Q: What does r2SCAN+rVV10 give for BaSrMgSb2 in Cmc21?
A: The average on-site harmonic force constant for barium is 50 N/m, the average on-site harmonic force constant for strontium is 71 N/m, the average on-site harmonic force constant for magnesium is 66 N/m and the average on-site harmonic force constant for antimony is 79 N/m.